Crystal  Space group  Functional  Result
WTiZr2S8  C2/m, #12  PBEsol+DMFT  Sommerfeld constant 12.78 mJ/(mol K²)
La6RuBi2  P-62m  r2SCAN+rVV10  convex hull distance ΔE_hull 50 meV/atom; E_coh per atom 4.81 eV per atom; DOS at the Fermi level 0.75 per eV per atom; bare Sommerfeld coefficient 16.02 mJ/(mol K²); theoretical density 7.84 g/cm3; DFT+SOC formation energy -0.673 eV per atom